DFT results

Task: estimate the r²SCAN result for V5CrMn6 (#71).
Answer: modulus of rigidity (G) 82.1 GPa, E-modulus 189 GPa, transverse contraction ratio 0.15, D_calc 6.54 g/cc, hydrostatic bulk modulus 89.8 GPa and universal anisotropy factor A_U 0.04

Q: What does r²SCAN give for La4GeCBi (#63)?
A: The V/N is 30.6 Å3/atom.

Q: What does r2SCAN+U+rVV10 give for Mn5SnCl12 (#12)?
A: The electron effective mass m* is 2.00 m_0.

Task: estimate the HSE06 + spin-orbit coupling result for n-type carriers in Sc2(SeO3)3 (#176).
Answer: absolute Seebeck coefficient S(T = 600 K) at doping level N = 1e+18 cm⁻³ -620 μV K⁻¹, absolute Seebeck coefficient S(T = 600 K) at doping level N = 1e+19 cm⁻³ -422 μV K⁻¹, absolute Seebeck coefficient S(T = 600 K) at doping level N = 1e+20 cm⁻³ -230 μV K⁻¹ and absolute Seebeck coefficient S(T = 600 K) at doping level N = 1e+21 cm⁻³ -70 μV K⁻¹

Task: estimate the HSE06 result for Sn-site Bi in Ta3Sn (#123) (site fraction 1/8).
Answer: substitutional energy 1.23 eV

Task: estimate the MACE-MPA-0 (machine-learned potential) result for Lu4CO3 (#65) (-4.5% biaxial strain in (001), no Poisson relaxation).
Answer: energy relative to the unstrained structure 79.69 meV/atom and ⟨σ_∥⟩ (tension positive) -24.85 GPa

Q: What does r2SCAN+rVV10 give for a dilute Mg solute in La3TiBi5 (P63/mcm) (remark: it replaces Ti; with a chemical potential of -0.76 eV for the replaced atom)?
A: The solution energy E_sol (elemental solute reference) is -0.29 eV.

Q: What does r2SCAN+U+rVV10 give for Rb2MnCl4 (#139)?
A: The NN Mn–Cl separation is 2.51 Å and the NN Rb–Cl separation is 3.23 Å.

Q: What does PBEsol + spin-orbit coupling give for SnNbS2 (P63/mmc)?
A: The Fermi velocity v_F (rms) is 0.75 ×10⁶ m/s, the electronic density of states N(E_F) for both spin directions is 0.23 per eV per atom, the electron-phonon coupling parameter for transport is 0.48, the phonon energy at which the cumulative transport electron-phonon coupling reaches half its total is 10 meV and the median phonon energy weighted by contribution to the resistivity at 77 K is 8.4 meV.

Q: What does r2SCAN+U give for Ni2FeV3(PO4)6 (#1)?
A: The V/N is 11.8 Å3/atom.

Q: What does r2SCAN and HSE06 give for MgMnN2 (#166)?
A: The highest polar longitudinal optical phonon frequency is 717 1/cm.

Q: What does r²SCAN give for CsTmS2 (#166) ((0001) plane strained biaxially by +1%)?
A: The highest spin moment of any atom is 1.834 Bohr magnetons.

Q: What does r2SCAN+U give for calcite-type MnCO3?
A: The formation enthalpy is -1.85 eV atom⁻¹.
Measurements on it find a formation enthalpy of -894.1 kJ/mol (298 K).

Q: What does r²SCAN give for AlGe2AsO8 (Immm)?
A: The modulus of rigidity (G) is 150 GPa and the E-modulus is 372 GPa.

Task: estimate the optB86b-vdW result for TaSi (I41/amd).
Answer: formation enthalpy -0.17 eV atom⁻¹

Q: What does HSE06 give for Sc2GaAl3P6 (P31m)?
A: The calculated energy gap is 2.59 eV.

Q: What does HSE06 + spin-orbit coupling give for Na2AuBi (#63)?
A: The conductivity-to-relaxation-time ratio (undoped, a direction, 300 K) is 0.0012 ×10¹⁸ per Ω m s, the conductivity-to-relaxation-time ratio (undoped, a direction, 600 K) is 0.11 ×10¹⁸ per Ω m s, the conductivity-to-relaxation-time ratio (undoped, a direction, 900 K) is 0.59 ×10¹⁸ per Ω m s, the undoped conductivity σ along lattice vector b divided by scattering time τ at room temperature is 0.00025 ×10¹⁸ per Ω m s, the undoped conductivity σ along lattice vector b divided by scattering time τ at 600 K is 0.052 ×10¹⁸ per Ω m s and the undoped conductivity σ along lattice vector b divided by scattering time τ at 900 K is 0.54 ×10¹⁸ per Ω m s.

Task: estimate the PBEsol result for AgAlSe2O8 (C2/m).
Answer: bulk modulus B 43 GPa

Task: estimate the r²SCAN result for alpha-BaCu2S2.
Answer: high-frequency dielectric constant 7.94, ionic dielectric constant 8.41, refractive index n 2.82, birefringence 0.200, below-bandgap Fresnel reflectance 0.227 and electronic polarizability volume 16.1 Å³ per formula unit

Q: What does PBEsol+DMFT give for FeNi2CuN (#123)?
A: The largest lasting magnetic moment of any d shell in the paramagnetic regime is 2.278 Bohr magnetons and the largest instantaneous d-shell magnetic moment is 2.575 Bohr magnetons.

Q: What does r2SCAN+rVV10 give for BaGa2Te2S2 (#66)?
A: The phonon free energy at 50 K is 27 meV/atom, the phonon free energy at 100 K is 21 meV/atom, the phonon free energy at 200 K is -3 meV/atom, the phonon free energy at 298 K is -37 meV/atom, the phonon free energy at 600 K is -188 meV/atom and the phonon free energy at 1000 K is -446 meV/atom.

Q: What does r²SCAN give for Sc3ZnN (Cmmm)?
A: The Sc 3d electron count per atom (filled states) is 1.8, the Sc 3d-band center vs. E_F (occupied states) is -1.70 eV, the Zn 3d electron count per atom (filled states) is 9.9, the Zn 3d-band center vs. E_F (occupied states) is -6.66 eV, the N 2p electron count per atom (filled states) is 4.3 and the N 2p-band center vs. E_F (occupied states) is -4.27 eV.

Task: estimate the r2SCAN+rVV10 result for Y8BTe3Se3 (#166).
Answer: plasma frequency ω_p 2.28 eV, RMS Fermi velocity 3.11 ×10⁵ m/s, ρλ 32.8 ×10⁻¹⁶ Ω m², lowest Drude plasma frequency 1.74 eV, ħω_p (max) 2.50 eV and ρλ along the most favorable axis 27.9 ×10⁻¹⁶ Ω m²

Task: estimate the r2SCAN+U result for Tl3UCl6 (#14).
Answer: ΔE_hull 31 meV/atom and D_calc 5.29 g/cc